[r²SCAN+rVV10] Sc2OI3 (space group C2/m): electron density of states mass = 1.5 m_e, effective density of conduction states at 300 K = 4.8e+19 per cm³, distance to the next conduction band = 0.73 eV, hole mass = 8.2 m_e, hole density of states mass = 9.1 m_e, effective density of valence states at 300 K = 6.9e+20 per cm³
[DFT (r2SCAN)] CuScSnSe3 (space group P21/m): electron density of states mass = 1.2 m_e, effective density of conduction states at 300 K = 3.5e+19 per cm³, distance to the next conduction band = 0.33 eV, hole mass = 1.1 m_e, hole density of states mass = 1.6 m_e, effective density of valence states at 300 K = 4.9e+19 per cm³
[DFT (r2SCAN)] Ag2CdZn3Ga2S8 (space group P1): electron density of states mass = 0.19 m_e, effective density of conduction states at 300 K = 2.1e+18 per cm³, distance to the next conduction band = 1.09 eV, hole mass = 1.3 m_e, hole density of states mass = 1.6 m_e, effective density of valence states at 300 K = 4.9e+19 per cm³
[r²SCAN+U] Sr4MgV3O12 (space group I4/mmm): electron density of states mass = 2.7 m_e, effective density of conduction states at 300 K = 1.1e+20 per cm³, distance to the next conduction band of its spin = 0.00 eV, hole mass = 11 m_e, hole density of states mass = 13 m_e, effective density of valence states at 300 K = 1.2e+21 per cm³
[r²SCAN+rVV10] C8H6N4O8 (space group P21/c): electron density of states mass = 16 m_e, effective density of conduction states at 300 K = 1.7e+21 per cm³, distance to the next conduction band = 0.00 eV, hole mass = 8.2 m_e, hole density of states mass = 11 m_e, effective density of valence states at 300 K = 9.5e+20 per cm³
[r²SCAN+rVV10] Cs3Sm3PuS8 (space group R-3m): electron density of states mass = 6.5 m_e, effective density of conduction states at 300 K = 4.1e+20 per cm³, distance to the next conduction band of its spin = 0.09 eV, distance to the conduction bottom of the other spin = 1.14 eV, hole mass = 1.8 m_e, hole density of states mass = 1.9 m_e
[DFT (r2SCAN)] Na2LiBN2 (space group C2/m): electron density of states mass = 0.52 m_e, effective density of conduction states at 300 K = 9.3e+18 per cm³, distance to the next conduction band = 1.95 eV, hole mass = 2.1 m_e, hole density of states mass = 2.7 m_e, effective density of valence states at 300 K = 1.1e+20 per cm³
[r²SCAN+U] Cs3FeF6 (space group Fm-3m): electron density of states mass = 40 m_e, effective density of conduction states at 300 K = 6.3e+21 per cm³, distance to the next conduction band of its spin = 0.00 eV, hole density of states mass = 30 m_e, effective density of valence states at 300 K = 4.1e+21 per cm³, distance to the next valence band of its spin = 0.00 eV